{"compound": "YBiAlRhO₆", "space_group": "P1̄, no. 2", "method": "DFT-r2SCAN", "net magnetic moment μ [μB/atom]": 0.00}
{"compound": "Ba₁₂Pd₆Bi", "space_group": "Im3̄, no. 204", "method": "DFT-r2SCAN", "net magnetic moment μ [μB/atom]": 0.05}
{"compound": "Ni₁₂CuAl₃", "space_group": "P4/mmm, no. 123", "method": "DFT-r2SCAN", "net magnetic moment μ [μB/atom]": 0.30}
{"compound": "PbCu3TeO7", "space_group": "Pnma", "method": "r²SCAN+U", "net magnetic moment μ [μB/atom]": 0.00}
{"compound": "Pu(BF₄)₃", "space_group": "P6₃/m, no. 176", "method": "r²SCAN+U", "net magnetic moment μ [μB/atom]": 0.31}
{"compound": "Ca3Fe2Si3O12", "space_group": "Ia-3d", "method": "r²SCAN+U", "net magnetic moment μ [μB/atom]": 0.00}
{"compound": "Fe₂HfGe", "space_group": "Fm3̄m, no. 225", "method": "DFT-r2SCAN", "net magnetic moment μ [μB/atom]": 0.00}
{"compound": "Pu₂O₅", "space_group": "C2/c, no. 15", "method": "DFT-r2SCAN", "net magnetic moment μ [μB/atom]": 0.86}